Computed values

La$_{4}$O$_{4}$Se$_{3}$ (#38), at 600 K by r2SCAN meta-GGA -> frequency below which heat is carried in 100 nm grains (50%) 64 cm-1, frequency below which heat is carried in 100 nm grains (90%) 326 cm-1
Zn$_{3}$MnS$_{4}$ (#156), at 600 K by r2SCAN meta-GGA -> frequency below which heat is carried in 100 nm grains (50%) 65 cm-1, frequency below which heat is carried in 100 nm grains (90%) 132 cm-1
ScInS3 (P21/m), at 300 K by r2SCAN+rVV10 -> frequency below which heat is carried in 100 nm grains (50%) 59 cm-1, frequency below which heat is carried in 100 nm grains (90%) 227 cm-1
SmPS (Pnma), at 600 K by r2SCAN meta-GGA -> frequency below which heat is carried in 100 nm grains (50%) 75 cm-1, frequency below which heat is carried in 100 nm grains (90%) 157 cm-1
Ta$_{2}$RuPtSn$_{2}$ (#122), at 600 K by r2SCAN meta-GGA -> frequency below which heat is carried in 100 nm grains (50%) 67 cm-1, frequency below which heat is carried in 100 nm grains (90%) 133 cm-1
CaLaFeTaO$_{6}$ (#7), at 600 K by r2SCAN+U -> frequency below which heat is carried in 100 nm grains (50%) 53 cm-1, frequency below which heat is carried in 100 nm grains (90%) 305 cm-1